DFT results

[r2SCAN with HSE06 band edges] CuY3SiS7 in P63, No. 173, substitutional chromium on the copper site (Cr(Cu)), growth conditions giving the lowest defect formation energy (remark: further charges may be stable): ΔEf(q = +4) with the Fermi energy at the VBM = -1.02 eV, ΔEf(q = +2) with the Fermi energy at the VBM = -2.00 eV, ΔEf(q = +1) with the Fermi energy at the VBM = -0.50 eV, ΔEf(q = 0) with the Fermi energy at the VBM = 1.26 eV
[r2SCAN with HSE06 band edges] diamond cubic Si in Fd-3m, No. 227, substitutional aluminum dopant (Al(Si)), growth conditions giving the lowest defect formation energy: ΔEf(q = 0) with the Fermi energy at the VBM = 1.31 eV, ΔEf(q = -1) with the Fermi energy at the VBM = 1.45 eV
[r2SCAN+rVV10 with HSE06 band edges] InBiTeS2 in P21/m, No. 11, substitutional nickel on the indium site (Ni(In)), growth conditions giving the lowest defect formation energy (remark: further charges may be stable): ΔEf(q = -3) with the Fermi energy at the VBM = 4.86 eV
[r2SCAN with HSE06 band edges] rock-salt SrO in Fm-3m, No. 225, lithium interstitial (Li(i)), growth conditions giving the lowest defect formation energy: ΔEf(q = +1) with the Fermi energy at the VBM = -2.06 eV, ΔEf(q = 0) with the Fermi energy at the VBM = 2.71 eV